r2SCAN predicts that Ta4Nb5Ru (P4/mmm) has an electrons per atom (filled shells, Ta 5d) of 3.9, a band centre from the Fermi level (filled shells, Ta 5d) of -1.72 eV, an electrons per atom (filled shells, Nb 4d) of 4.3, a band centre from the Fermi level (filled shells, Nb 4d) of -1.97 eV, an electrons per atom (filled shells, Ru 4d) of 7.3 and a band centre from the Fermi level (filled shells, Ru 4d) of -2.97 eV. r2SCAN+U+rVV10 predicts that Cs4Mn3Cl10 (I4/mmm) has an electrons per atom (filled shells, Cs 5p) of 6.0, a band centre from the valence band top (filled shells, Cs 5p) of -6.27 eV, an electrons per atom (filled shells, Mn 3d) of 5.2, a band centre from the valence band top (filled shells, Mn 3d) of -2.50 eV, an electrons per atom (filled shells, Cl 3p) of 5.7 and a band centre from the valence band top (filled shells, Cl 3p) of -1.68 eV. r2SCAN+rVV10 gives C15H10F3NO2 (P21) an electrons per atom (filled shells, C 2p) of 2.7, a band centre from the valence band top (filled shells, C 2p) of -5.21 eV, an electrons per atom (filled shells, H 1s) of 0.7, a band centre from the valence band top (filled shells, H 1s) of -5.68 eV, an electrons per atom (filled shells, O 2p) of 4.3 and a band centre from the valence band top (filled shells, O 2p) of -3.64 eV. r2SCAN+rVV10 gives Ba2FeSbSe5 (Pnma) an electrons per atom (filled shells, Ba 5p) of 6.0, a band centre from the valence band top (filled shells, Ba 5p) of -12.62 eV, an electrons per atom (filled shells, Fe 3d) of 6.3, a band centre from the valence band top (filled shells, Fe 3d) of -3.73 eV, an electrons per atom (filled shells, Sb 5s) of 1.8 and a band centre from the valence band top (filled shells, Sb 5s) of -8.38 eV. r2SCAN predicts that CoPtB (Fdd2) has an electrons per atom (filled shells, Co 3d) of 7.8, a band centre from the Fermi level (filled shells, Co 3d) of -2.05 eV, an electrons per atom (filled shells, Pt 5d) of 8.8, a band centre from the Fermi level (filled shells, Pt 5d) of -4.02 eV, an electrons per atom (filled shells, B 2p) of 2.6 and a band centre from the Fermi level (filled shells, B 2p) of -4.72 eV. r2SCAN predicts that YCo2NiB (P4/mmm) has an electrons per atom (filled shells, Y 4d) of 2.3, a band centre from the Fermi level (filled shells, Y 4d) of -2.62 eV, an electrons per atom (filled shells, Co 3d) of 7.8, a band centre from the Fermi level (filled shells, Co 3d) of -2.06 eV, an electrons per atom (filled shells, Ni 3d) of 8.8 and a band centre from the Fermi level (filled shells, Ni 3d) of -2.22 eV. r2SCAN gives Co5Ni4Pt4 (I4/m) an electrons per atom (filled shells, Co 3d) of 7.7, a band centre from the Fermi level (filled shells, Co 3d) of -2.85 eV, an electrons per atom (filled shells, Ni 3d) of 8.8, a band centre from the Fermi level (filled shells, Ni 3d) of -2.16 eV, an electrons per atom (filled shells, Pt 5d) of 9.0 and a band centre from the Fermi level (filled shells, Pt 5d) of -3.92 eV. r2SCAN gives Ca2CoNi3Ge4 (P-4m2) an electrons per atom (filled shells, Ge 4p) of 3.3 and a band centre from the Fermi level (filled shells, Ge 4p) of -3.31 eV. r2SCAN+rVV10 gives Cs2AgCuCl4 (Fddd) an electrons per atom (filled shells, Cl 3p) of 5.7 and a band centre from the valence band top (filled shells, Cl 3p) of -3.55 eV. r2SCAN predicts that La3CuN (Pnma) has an electrons per atom (filled shells, N 2p) of 3.9 and a band centre from the Fermi level (filled shells, N 2p) of -2.88 eV. r2SCAN+U predicts that Ba2CuMgFe2F14 (C2/c) has an electrons per atom (filled shells, F 2p) of 5.7 and a band centre from the valence band top (filled shells, F 2p) of -2.63 eV. r2SCAN+rVV10 predicts that Tl2SnS3 (P-1) has an electrons per atom (filled shells, S 3p) of 4.6 and a band centre from the valence band top (filled shells, S 3p) of -2.15 eV.